Computed values

We ran r2SCAN meta-GGA on a (100) slab of C15 TiCr2 (half a layer of Cr termination above Ti) and found that its outward displacement of the outermost Cr atoms relative to the slab centre is -0.14 Å. When tetragonal Hf4CoZn3 in P4/mmm is calculated with r2SCAN meta-GGA, the real part of the dielectric function at 633 nm is 4.8 and the imaginary part of the dielectric function at 633 nm is 26. We ran r2SCAN meta-GGA on hexagonal TaSi in P-6m2 and found that its atomic volume is 16 Å³/atom. When Y4SnCBi in Cmcm is calculated with r2SCAN meta-GGA, the real part of the dielectric function at 633 nm is 8.9 and the imaginary part of the dielectric function at 633 nm is 12.